NiAs-type PtBi (P6_3/mmc, #194)
functional: r²SCAN+rVV10
unit cell volume: 90.72 Å³
number of atoms in the cell: 4

hexagonal Ag3In (P6_3/mmc, #194)
functional: r²SCAN+D3(BJ)+SOC
unit cell volume: 143.0 Å³
number of atoms in the cell: 8

cubic Cs3NaI4 (Pm-3m, #221)
functional: PET-OMAD-S (machine-learned potential)
conventional cell volume (8 atoms): 412.4 Å³
volume per atom: 51.55 Å³

LaIrH6 (Pa-3)
functional: r²SCAN
volume of the unit cell: 302.4 Å³
number of formula units Z: 4

ZrGa3 (Pm-3m)
functional: r²SCAN
unit cell volume: 68.40 Å³
number of formula units Z: 1
volume per atom: 17.10 Å³

monoclinic Be3HgMgZnTe6 (Cm, #8)
functional: PBEsol
unit cell volume: 1281 Å³
number of formula units Z: 4

hexagonal ZrAuAl (P6_3mc, #186)
functional: HSEsol
unit cell volume (6 atoms): 109.5 Å³

θ-TaN (P-6m2)
functional: PET-OMAD-S (machine-learned potential)
unit-cell volume (Z = 1): 21.26 Å³

Zr3TaAl2C2 (Cm)
functional: r²SCAN
unit cell volume: 526.9 Å³
number of atoms in the cell: 32

monoclinic Rb2BaSn2Se4 (C2/m, #12)
functional: SevenNet-l3i5 (machine-learned potential)
unit cell volume: 665.7 Å³
number of atoms in the cell: 18

hexagonal Ti3W10C13 (P-6, #174)
functional: r²SCAN
unit cell volume (26 atoms): 272.5 Å³

V3MoO6 (R3)
functional: r²SCAN+D3(BJ)
remark: doubtful
unit cell volume (hexagonal axes, 30 atoms): 303.1 Å³

chalcopyrite CuGaS2
functional: rev-vdW-DF2
volume of the conventional unit cell (Z = 4): 302.2 Å³

tetragonal BiFeO3
functional: r²SCAN+U
unit cell volume: 66.30 Å³
number of atoms in the cell: 5
volume per atom: 13.26 Å³

triclinic Cr5WOs2S8 (P1, #1)
functional: PBEsol
unit cell volume: 219.9 Å³
number of atoms in the cell: 16

monoclinic TiWPt2Si4 (P2/m, #10)
functional: PBEsol
unit cell volume (8 atoms): 116.3 Å³
volume per atom: 14.53 Å³

orthorhombic BaPtO2 (Cmcm, #63)
functional: r²SCAN
unit cell volume (Z = 4): 292.3 Å³
volume per atom: 18.27 Å³

hexagonal close-packed Ru
functional: EAM (force field)
unit cell volume: 27.16 Å³
number of atoms in the cell: 2

tetragonal Cd2GeSe4 (I-42m, #121)
functional: r²SCAN
cell volume: 402.0 Å³
number of atoms in the cell: 14
volume per atom: 28.71 Å³

Co2PCl (P3m1)
functional: PET-OMat-S (machine-learned potential)
cell volume V (Z = 1): 60.09 Å³

tetragonal Pd (I4/mmm, #139)
functional: SevenNet-l3i5 (machine-learned potential)
unit cell volume (2 atoms): 31.35 Å³

orthorhombic BaRh3Ge6 (Cmcm, #63)
functional: r²SCAN
cell volume V: 777.2 Å³
number of formula units Z: 4

trigonal Zr4In2BN (P-3m1, #164)
functional: r²SCAN+rVV10
unit cell volume (Z = 1): 148.0 Å³

orthorhombic Nb2TaC3 (Immm, #71)
functional: HSE06
volume of the unit cell: 132.4 Å³
number of formula units Z: 2

WNb5 (Cmmm)
functional: HSE06
volume of the unit cell (12 atoms): 209.0 Å³
volume per atom: 17.42 Å³

monoclinic TaNb2Mo3 (P2/m, #10)
functional: SevenNet-l3i5 (machine-learned potential)
volume of the unit cell: 101.9 Å³
number of formula units Z: 1

Sr2Sn3O8 (C2/m)
functional: PBEsol
unit cell volume: 388.5 Å³
number of atoms in the cell: 26

hexagonal NiWSb2 (P6_3/mmc, #194)
functional: MACE-MPA-0 (machine-learned potential)
conventional cell volume (Z = 2): 153.3 Å³

monoclinic SnC2Si9 (Cm, #8)
functional: r²SCAN
unit cell volume: 403.3 Å³
number of formula units Z: 2

wurtzite CuI (P63mc)
functional: PBEsol
cell volume V: 104.9 Å³
number of formula units Z: 2
volume per atom: 26.23 Å³

Mg2Zn7InSbTeO16 (C2221)
functional: HSE06
volume of the unit cell (Z = 4): 1276 Å³
volume per atom: 11.39 Å³

monoclinic MgTeO4 (P2/c, #13)
functional: r²SCAN+rVV10
unit cell volume: 130.8 Å³
number of formula units Z: 2